compound  symmetry  system  theory  remark  result
GeS3Si  P21/c, No. 14  at T = 600 K  r2SCAN+rVV10  -  median speed (heat carriers along the best direction) 1.8 km/s; median lifetime (heat carriers along the best direction) 4.8 ps
B2 GaIr  -  -  DFT-r2SCAN  -  density 15.68 g/cm³; energy above competing phases 11 meV/atom; cohesive energy 5.39 eV/atom; states at Fermi level 0.26 per eV per atom
Gd2HgO4  C2/m  -  DFT-r2SCAN  -  distance to the next valence band of its spin 0.00 eV
HgTeSe2  C2/m  sheet, 3 layers  TPSS  -  surface ionization energy 4.93 eV
MgBr2·H2O  Pnma  -  r2SCAN+rVV10  -  energy above hull 0.0 meV/atom; cohesive energy 3.49 eV/atom; density 3.24 g/cm³
AlFeSi(1 1 0) surface  I4mm, No. 107  -  DFT-r2SCAN  -  work function 4.32 eV
CaLaFeWO6  P1  -  r2SCAN+U shifted to the HSE06 gap  -  calculated onset above band gap 0.71 eV; onset of direct absorption at 10 per μm 3.36 eV; direct absorption at 589 nm 0.91 per μm; efficiency of an ideal solar cell 0.5 μm thick by direct absorption 18.9 %
AlCrO6Pt  P42nm, No. 102  -  DFT-r2SCAN  -  field gradient Vzz (Al) 0.68 ×10²¹ V/m²; field gradient's asymmetry (Al) 0.67; quadrupole coupling size (Al) 2.43 MHz; highest NQR line (Al) 0.678 MHz; field gradient Vzz (Cr) -6.23 ×10²¹ V/m²; field gradient's asymmetry (Cr) 0.61
BrMoS  F-43m, No. 216  p-type transport  r2SCAN + spin-orbit coupling  The undoped crystal's own electrons and holes change the coefficient by 10 μV/K or more up to 10¹⁸ per cm³ at 600 K and up to 10²⁰ at 900 K, and the second set's often at heavier doping and lower temperature too. Those values, of which some even have their sign reversed, hang on the gap, and on giving electrons and holes the same relaxation time. r2SCAN usually makes a gap too narrow. HSE06 gives these bands a gap of 1.72 eV; The holes are so heavy that they may hop rather than move in bands, which the calculation assumes  highest power factor over relaxation time (300 K) 5.4 ×10¹⁰ W/(m K² s); highest power factor over relaxation time (600 K) 5.6 ×10¹⁰ W/(m K² s); highest power factor over relaxation time (900 K) 6.0 ×10¹⁰ W/(m K² s)
4H-CSi  -  nearest-neighbor Mg_Si–Ti_Si pair  DFT-r2SCAN  -  transition level above valence band (+1/0) -0.13 eV; transition level above valence band (0/-1) 0.37 eV; transition level above valence band (-1/-2) 0.82 eV
CGaZr2 MAX phase  -  dilute-limit Mn incorporation  DFT-r2SCAN  -  heat of solution of Mn 1.09 eV; heat of solution of Mn at saturation 1.09 eV; change of volume by one atom of Mn 1.8 Å³
C6H16Cl4MnN2  P21/m  -  r2SCAN+rVV10  -  magnetic moment 0.00 μB per atom
C2CaN2S2  C2/c, No. 15  Ca_i, μ_i fixed by the host's decomposition phases  r2SCAN with HSE06 band edges  further charges may be stable  formation energy with Fermi level at valence band top (charge +2) -0.68 eV; formation energy with Fermi level at valence band top (charge +1) 2.17 eV; formation energy with Fermi level at valence band top (charge 0) 4.24 eV
FMnS5  P1, No. 1  -  DFT-HSE06  -  electronic permittivity 12.6; refractive index 3.55; birefringence 3.284; reflectance below the gap 0.314; electronic polarisability 27.3 Å³ per formula unit
RbCaF3 (100) on top of SrIn2O4 (001)  -  -  r2SCAN+rVV10 with HSE06 band edges  -  valence offset (film less substrate) -3.00 eV; conduction offset (film less substrate) 2.23 eV
Al3RhSc4  P4/mmm, No. 123  -  DFT-r2SCAN  -  mean Bader charge (Sc) 1.38 e; mean Bader charge (Rh) -1.88 e; mean Bader charge (Al) -1.21 e
graphite (C)  P63/mmc, No. 194  [11-20], [0001] shear strain component = +4.5%  optB88-vdW  -  energy relative to the unstrained cell 0.254 meV/atom; shear stress 0.206 GPa
Bi2BrDyO4(0 0 1) surface  P4/mmm, No. 123  terminated by half a layer of Br over Bi, from the bulk band edges  DFT-HSE06  4f levels left out  surface electron affinity 5.08 eV
Sr3Ca3As4P2  P-62m  -  r2SCAN + spin-orbit coupling  The undoped crystal's own electrons and holes change the coefficient by 10 μV/K or more up to 10¹⁹ per cm³ at 600 K and up to 10²⁰ at 900 K, and the second set's often at heavier doping and lower temperature too. Those values, of which some even have their sign reversed, hang on the gap, and on giving electrons and holes the same relaxation time. r2SCAN usually makes a gap too narrow. HSE06 gives these bands a gap of 0.65 eV  undoped carriers of each sign (300 K) 1.3e+16 per cm³; undoped carriers of each sign (600 K) 1.3e+18 per cm³; undoped carriers of each sign (900 K) 8.5e+18 per cm³
θ-Al2Cu  -  -  DFT-r2SCAN  -  elastic constant (C11) 196 GPa; elastic constant (C12) 81.2 GPa; elastic constant (C13) 67.6 GPa; elastic constant (C33) 206 GPa; elastic constant (C44) 28.9 GPa; elastic constant (C66) 47.4 GPa
AlInMnTe4  I-4, No. 82  -  r2SCAN+rVV10  -  formation energy -0.51 eV per atom
LaPd2Zr  P4/mmm, No. 123  -  DFT-r2SCAN  -  width of hyperbolic range 0.00 eV; mean interband ε2 from 800 to 2500 nm 28
Cs2In2(Te4O10)(TeO3)2  P-1  -  revTPSS  -  formation energy -1.30 eV per atom
Fr2Ga2S3Se  P1, No. 1  -  r2SCAN+rVV10  -  formation energy -1.20 eV per atom
InAlSb (18.75% In)/AlGaSb (93.75% Al) heterostructure on GaSb(001)  -  -  HSE06 + spin-orbit coupling  -  electron barrier from the first layer into the second 0.006 eV; hole barrier from the first layer into the second 0.110 eV; calculated first layer's gap 1.307 eV; calculated second layer's gap 1.423 eV
Au3PSSe3  Cm, No. 8  -  DFT-PBEsol  -  shear modulus (Hill average) 15.63 GPa; Young's modulus (Hill average) 41.40 GPa; Poisson's ratio (Hill average) 0.325; longitudinal speed of sound in a polycrystal 2.713 km/s; transverse speed of sound in a polycrystal 1.382 km/s; elastic Debye temperature 163.1 K
B3Nb  C2/c, No. 15  -  DFT-PBEsol  -  plasma energy 4.8 eV; root mean square Fermi speed 0.58 ×10⁶ m/s; states of both spins at Fermi level 0.22 per eV per atom; electron phonon coupling lambda 0.40; transport electron phonon coupling 0.42; phonon energy below which half of the transport coupling lies 29 meV
Fe2NiB2  Cmmm  -  DFT-r2SCAN  -  nearest neighbours (B–B) 1.78 Å; nearest neighbours (Ni–B) 2.04 Å; nearest neighbours (Fe–B) 2.15 Å
Ti3Cr2Ge3  P63/mcm  -  DFT-r2SCAN  -  quadrupole coupling size (Cr) 3.21 MHz; highest NQR line (Cr) 1.60 MHz; field gradient Vzz (Ge) 7.64 ×10²¹ V/m²; field gradient's asymmetry (Ge) 0.54; quadrupole coupling size (Ge) 36.2 MHz; highest NQR line (Ge) 5.89 MHz
pilsenite (Bi4Te3)  R-3m  electrons  r2SCAN + spin-orbit coupling  The undoped crystal's own electrons and holes change the coefficient by 10 μV/K or more up to 10¹⁹ per cm³ at 300 K, up to 10²⁰ at 600 K and up to 10²⁰ at 900 K, and the second set's often at heavier doping and lower temperature too. Those values hang on the overlap, and on giving electrons and holes the same relaxation time. r2SCAN can close a real gap  Seebeck coefficient at 900 K (doping 1e+18 per cm³) -55 μV/K; Seebeck coefficient at 900 K (doping 1e+19 per cm³) -60 μV/K; Seebeck coefficient at 900 K (doping 1e+20 per cm³) -101 μV/K; Seebeck coefficient at 900 K (doping 1e+21 per cm³) -94 μV/K
La2PPt7Rh  Amm2, No. 38  -  DFT-r2SCAN  -  volume 18.4 Å³ per atom
F8Gd2Pb  C2/m, No. 12  -  DFT-r2SCAN  -  Curie Weiss temperature -1.3 K